DFT results

* Ca4BiBr5 in Cmmm: r2SCAN+rVV10 (remark: the crystal is unstable) energy to give off solid Br 3.35 eV per Br atom